[r²SCAN+rVV10] Be(N3)Cl [C2/m]: lowest optical vibration = 63 cm⁻¹, highest vibration at Γ, with the longitudinal shift = 2310 cm⁻¹, total width of the hyperbolic ranges = 362 cm⁻¹, lowest polar vibration = 555 cm⁻¹
[PBEsol+DMFT at 600 K with U = 12 eV, paramagnetic] monoclinic Sr2NiTaO6 [C2/c], u: 12.0, double counting: following, kelvin: 600: paramagnet's gap by DMFT = 0.0 eV, paramagnet's largest lasting local moment along one axis by DMFT = 1.0 μB, largest instantaneous local moment along one axis by DMFT = 1.40 μB
[PBEsol] Al2PSb [P3m1], at 1 GPa: lattice constant a = 4.074 Å, lattice constant c = 6.742 Å, density = 3.542 g/cm³, mean distance to the nearest neighbour = 2.440 Å, shortest distance from Al to its first shell of neighbours = 2.369 Å, longest distance from Al to its first shell of neighbours = 2.650 Å
[PBEsol with the coupling to phonons] hexagonal PdPt3 [P63/mmc]: Sommerfeld coefficient γ = 28.58 mJ/(mol K²)
[r²SCAN] orthorhombic BaGaF [Cmcm]: net moment = 0.00 μB per atom
[r²SCAN+U] hexagonal K3VF5 [P63/mcm]: density = 3.10 g/cm³, energy above competing phases = 90 meV/atom
[PBE] B1 CaO, under uniaxial strain of +3% in the [001] direction: energy relative to the unstrained cell = 6.088 meV/atom, uniaxial stress, positive in tension = 4.297 GPa
[r²SCAN] clinopyroxene ZnSiO3 [C2/c]: ratio of the lattice thermal conductivity in r2SCAN at 300 K in the best direction to that in the worst = 2.7, lattice thermal conductivity in r2SCAN at 300 K in the worst direction = 2.13 W/(m K), mean width of the phonons, as a share of their frequency, in r2SCAN at 300 K = 3.0 %, lattice thermal conductivity in its best direction at 300 K by the Boltzmann equation in r2SCAN = 5.79 W/(m K), free path beyond which half of the heat is carried at 300 K by the Boltzmann equation in r2SCAN = 7.6 nm, mean lattice thermal conductivity with one isotope of each element at 300 K by the Boltzmann equation in r2SCAN = 3.45 W/(m K)
[VASP (PBEsol with hybrid band edges)] WSe2 (dopant: Nb, doping density: 10^20.65/cm³, growth: 1100 °C at anion share 0.5): log10 of the holes per cm³ = 20.65, acceptor level = 0.139 eV, log10 of the solubility per cm³ = 20.86, supersaturation = -0.139 eV
[r²SCAN] B2 PdCu: density = 10.67 g/cm³, cohesive energy = 4.12 eV/atom, states at Fermi level = 0.554 per eV per atom
[rigid-ion Morse (force field)] cuprite Cu2O, under uniaxial strain of +1.5% in the [001] direction: lowest optical phonon at the zone centre (negative if imaginary) = -36.90 cm⁻¹
[PBEsol] half-Heusler YNiSb, under uniaxial strain of -1.5% in the [001] direction: energy relative to the unstrained cell = 2.933 meV/atom, uniaxial stress, positive in tension = -3.014 GPa